La2Ni2Ge in #71 | r2SCAN meta-GGA | E_hull 54 meV atom⁻¹ | crystal binding energy relative to isolated atoms 4.75 eV atom⁻¹ | DOS at EF 0.35 per eV per atom | unrenormalized Sommerfeld coefficient γ0 4.15 mJ/(mol K²) | ρ 7.69 g/cm3
Sr2Ir2GaSn3 in #8 | r2SCAN meta-GGA | E_hull 27 meV atom⁻¹ | crystal binding energy relative to isolated atoms 4.41 eV atom⁻¹ | DOS at EF 0.47 per eV per atom | unrenormalized Sommerfeld coefficient γ0 8.80 mJ/(mol K²) | ρ 8.65 g/cm3 | ΔHf (incl. SOC) -0.597 eV atom⁻¹